First-principles data

| Crystal | Symmetry | Method | Result |
|---|---|---|---|
| AsHfTi | I4/mmm | r2SCAN | product of resistivity and electron mean free path along the least favourable axis 48.5 ×10⁻¹⁶ Ω m² |
| Bi$_7$Nd$_3$ | Immm | r2SCAN+rVV10 | product of resistivity and electron mean free path along the least favourable axis 54.4 ×10⁻¹⁶ Ω m² |
| As$_6$Ir$_2$Ni$_4$Sr$_3$ | Immm | r2SCAN | product of resistivity and electron mean free path along the least favourable axis 33.4 ×10⁻¹⁶ Ω m² |
| Pd12CuAl3 | P4/mmm | r2SCAN | product of resistivity and electron mean free path along the least favourable axis 15.3 ×10⁻¹⁶ Ω m² |
| Y6Al3S14 | P3 | r2SCAN | product of resistivity and electron mean free path along the least favourable axis 596 ×10⁻¹⁶ Ω m²; spin polarization of the current -82 % |
| Ge$_3$Ir$_4$La$_2$Li | P$\bar{4}$m2 | r2SCAN | product of resistivity and electron mean free path along the least favourable axis 25.7 ×10⁻¹⁶ Ω m² |
| Ir$_2$MnTi$_3$ | P4/mmm | r2SCAN | product of resistivity and electron mean free path along the least favourable axis 26.7 ×10⁻¹⁶ Ω m² |
| YNi2RhGa4 | R-3m | r2SCAN | product of resistivity and electron mean free path along the least favourable axis 28.9 ×10⁻¹⁶ Ω m² |
| AgAl$_4$Ga | P2$_1$/m | r2SCAN | product of resistivity and electron mean free path along the least favourable axis 9.87 ×10⁻¹⁶ Ω m² |
| Ca$_2$Ga$_6$Ru | P$\bar{3}$m1 | r2SCAN | product of resistivity and electron mean free path along the least favourable axis 23.4 ×10⁻¹⁶ Ω m² |
| GaPdSi$_2$Sr | I$\bar{4}$m2 | r2SCAN | product of resistivity and electron mean free path along the least favourable axis 26.3 ×10⁻¹⁶ Ω m² |
| Ti6Ni5Pt | P-1 | r2SCAN | product of resistivity and electron mean free path along the least favourable axis 29.8 ×10⁻¹⁶ Ω m² |
| Ba$_6$InZn$_5$ | Cmmm | r2SCAN | product of resistivity and electron mean free path along the least favourable axis 25.8 ×10⁻¹⁶ Ω m² |
| CuHf$_4$Ir | P4/mmm | r2SCAN | product of resistivity and electron mean free path along the least favourable axis 36.9 ×10⁻¹⁶ Ω m² |
| MoNi$_2$Pd | Pmmm | r2SCAN | product of resistivity and electron mean free path along the least favourable axis 10.3 ×10⁻¹⁶ Ω m² |
| EuGeZn | P6$_3$/mmc | r2SCAN | product of resistivity and electron mean free path along the least favourable axis 53.2 ×10⁻¹⁶ Ω m²; spin polarization of the current 66 % |
| GaGe$_3$Sr$_3$ | C2/m | r2SCAN | product of resistivity and electron mean free path along the least favourable axis 132 ×10⁻¹⁶ Ω m² |
| Ca$_2$FeGe$_3$Pt$_4$ | P$\bar{4}$m2 | r2SCAN | product of resistivity and electron mean free path along the least favourable axis 35.2 ×10⁻¹⁶ Ω m²; spin polarization of the current 46 % |
| Sn4Sb2TeSe | Fmm2 | r2SCAN+rVV10 | product of resistivity and electron mean free path along the least favourable axis 22.3 ×10⁻¹⁶ Ω m² |
| Au$_3$Li$_3$Zn$_2$ | Immm | r2SCAN | product of resistivity and electron mean free path along the least favourable axis 14.7 ×10⁻¹⁶ Ω m² |
| CoPd$_3$ | P4/mmm | r2SCAN | product of resistivity and electron mean free path along the least favourable axis 12.3 ×10⁻¹⁶ Ω m²; spin polarization of the current 19 % |
| Al$_2$CoRu | P4/mmm | r2SCAN | product of resistivity and electron mean free path along the least favourable axis 14.8 ×10⁻¹⁶ Ω m² |
| Mo$_4$NbV | P4/mmm | r2SCAN | product of resistivity and electron mean free path along the least favourable axis 12.5 ×10⁻¹⁶ Ω m² |
| AuMgZr$_2$ | P4mm | r2SCAN | product of resistivity and electron mean free path along the least favourable axis 19.6 ×10⁻¹⁶ Ω m² |